Simulation summary

DFT (PBEsol) predicts that LaHfN2I (P21/m) (at 2 GPa) has a softest optical mode frequency at q = 0 (negative if unstable) of 54.16 cm-1.
HSE03+SOC predicts that rhombohedral Lu2NaNbO6 (R3) has a softest optical mode frequency at q = 0 (negative if unstable) of 104.7 cm-1.
HSE06 hybrid DFT predicts that orthorhombic P2ScY2Zr (Immm) has a softest optical mode frequency at q = 0 (negative if unstable) of 124.7 cm-1.
DFT (PBEsol) gives Hf4AuSnN2 (P-6m2) a softest optical mode frequency at q = 0 (negative if unstable) of 50.77 cm-1, a phonon-limited basal-plane resistivity at room temperature of 25.06 μΩ-cm, a c-axis resistivity due to electron-phonon scattering at room temperature of 274.8 μΩ-cm, a λe-ph of 0.485 and a conduction-electron mean free path at room temperature of 6.293 nm.
HSE06 hybrid DFT predicts that trigonal CdCo2Ge2 (P-3m1) has a softest optical mode frequency at q = 0 (negative if unstable) of 107.1 cm-1.
r2SCAN meta-GGA gives orthorhombic ScSi2Y (Amm2) (at the lattice parameters of YScGe2) a softest optical mode frequency at q = 0 (negative if unstable) of 167.0 cm-1.
HSE06 hybrid DFT predicts that tetragonal AuY2Zn (P4/mmm) has a softest optical mode frequency at q = 0 (negative if unstable) of 73.19 cm-1.
PET-OMAD-S (machine-learned potential) gives Na2SrGeBr6 (R3) (on the lattice of Na2SrSnBr6) a softest optical mode frequency at q = 0 (negative if unstable) of 44.76 cm-1.
PET-OMAD-S (machine-learned potential) predicts that orthorhombic Ag3CaZn2 (Cmmm) has a softest optical mode frequency at q = 0 (negative if unstable) of 59.25 cm-1.
PET-OMat-S (machine-learned potential) predicts that monoclinic NiPdSi4Ti2 (Pm) has a softest optical mode frequency at q = 0 (negative if unstable) of 55.59 cm-1.
rigid-ion Morse (force field) gives monoclinic O8Sc4Sn (C2/m) (remark: doubtful: it relaxed to a cell whose proportions differ from the given one's by over 8%) a softest optical mode frequency at q = 0 (negative if unstable) of 110.0 cm-1.
DFT (PBEsol) predicts that trigonal AuCuGe2Lu2 (P3m1) has a softest optical mode frequency at q = 0 (negative if unstable) of 84.92 cm-1.
r2SCAN meta-GGA predicts that orthorhombic Ga4NP3 (Pmm2) has a softest optical mode frequency at q = 0 (negative if unstable) of 96.98 cm-1.
r2SCAN meta-GGA gives TiV2MoO6 (R3) (-2.4% biaxial strain in the (11-20) plane) (remark: doubtful: the cells may be in different spin or electronic states, so their differences needn't come from the stated change) a softest optical mode frequency at q = 0 (negative if unstable) of 154.7 cm-1.
r2SCAN meta-GGA predicts that CdZnO2 (Pmn21) has a softest optical mode frequency at q = 0 (negative if unstable) of 57.55 cm-1, a directionally averaged lattice thermal conductivity κL at room temperature of 9.559 W/m·K and a mean phonon thermal conductivity κph at room temperature, excluding phonon-isotope scattering of 9.854 W/m·K.
r²SCAN+D3(BJ) predicts that Sb4S4I3Cl (Cm) has a softest optical mode frequency at q = 0 (negative if unstable) of 18.15 cm-1.